First-principles data

Au5Pd5Sc2 (C2/m) was studied in DFT-r2SCAN, where its single-crystal elastic constant C11 equals 196 GPa, its single-crystal elastic constant C12 equals 141 GPa, its single-crystal elastic constant C13 equals 123 GPa, its single-crystal elastic constant C22 equals 200 GPa, its single-crystal elastic constant C23 equals 135 GPa and its single-crystal elastic constant C33 equals 200 GPa.

GaFeMn2 (Fm-3m) was studied in DFT-r2SCAN, where its single-crystal elastic constant C11 equals 137 GPa, its single-crystal elastic constant C12 equals 96.0 GPa and its single-crystal elastic constant C44 equals 119 GPa.

Within DFT-r2SCAN, HfZrZn6 (P-6m2) is found to have a single-crystal elastic constant C11 of 145 GPa, a single-crystal elastic constant C12 of 118 GPa, a single-crystal elastic constant C13 of 76.9 GPa, a single-crystal elastic constant C33 of 201 GPa and a single-crystal elastic constant C44 of 51.1 GPa.

RhAgSn4 (I4/mcm) was studied in DFT-r2SCAN, where its single-crystal elastic constant C11 equals 151 GPa, its single-crystal elastic constant C12 equals 42.0 GPa, its single-crystal elastic constant C13 equals 55.4 GPa, its single-crystal elastic constant C33 equals 144 GPa, its single-crystal elastic constant C44 equals 20.9 GPa and its single-crystal elastic constant C66 equals 42.7 GPa.

OsLuB4 (Pbam) was studied in DFT-r2SCAN, where its single-crystal elastic constant C11 equals 524 GPa, its single-crystal elastic constant C12 equals 131 GPa, its single-crystal elastic constant C13 equals 121 GPa, its single-crystal elastic constant C22 equals 523 GPa, its single-crystal elastic constant C23 equals 121 GPa and its single-crystal elastic constant C33 equals 476 GPa.

Within r2SCAN+rVV10, AgNO2 (C2) is found to have a single-crystal elastic constant C46 of 7.1 GPa.

Sr5Ge2N6 (C2/c) was studied in DFT-r2SCAN, where its single-crystal elastic constant C44 equals 40.1 GPa, its single-crystal elastic constant C55 equals 45.3 GPa, its single-crystal elastic constant C66 equals 38.7 GPa, its single-crystal elastic constant C15 equals -0.6 GPa, its single-crystal elastic constant C25 equals -5.2 GPa and its single-crystal elastic constant C35 equals -17.2 GPa.

InAg2Ca3 (Cmmm) was studied in DFT-r2SCAN, where its single-crystal elastic constant C11 equals 79.0 GPa, its single-crystal elastic constant C12 equals 14.0 GPa, its single-crystal elastic constant C13 equals 27.2 GPa, its single-crystal elastic constant C22 equals 79.3 GPa, its single-crystal elastic constant C23 equals 28.7 GPa and its single-crystal elastic constant C33 equals 61.4 GPa.

Within r2SCAN+rVV10, C10H8ClN3O2 (P-1) is found to have a single-crystal elastic constant C44 of 8.0 GPa, a single-crystal elastic constant C55 of 9.6 GPa, a single-crystal elastic constant C66 of 4.0 GPa, a single-crystal elastic constant C14 of -1.1 GPa, a single-crystal elastic constant C15 of -1.9 GPa and a single-crystal elastic constant C16 of -0.1 GPa.

Within DFT-r2SCAN, RbPO2F2 (Pnma) is found to have a single-crystal elastic constant C11 of 22.4 GPa, a single-crystal elastic constant C12 of 18.1 GPa, a single-crystal elastic constant C13 of 10.3 GPa, a single-crystal elastic constant C22 of 41.4 GPa, a single-crystal elastic constant C23 of 18.3 GPa and a single-crystal elastic constant C33 of 26.0 GPa.

NiKPO4 (Pna21) was studied in r2SCAN+U, where its single-crystal elastic constant C44 equals 41.8 GPa, its single-crystal elastic constant C55 equals 25.2 GPa and its single-crystal elastic constant C66 equals 31.9 GPa.

V3InSb5 (P6/mmm) was studied in r2SCAN+rVV10 (remark: elastically unstable), where its single-crystal elastic constant C11 equals 122 GPa, its single-crystal elastic constant C12 equals 63.0 GPa, its single-crystal elastic constant C13 equals 9.2 GPa, its single-crystal elastic constant C33 equals 54.9 GPa and its single-crystal elastic constant C44 equals -9.5 GPa.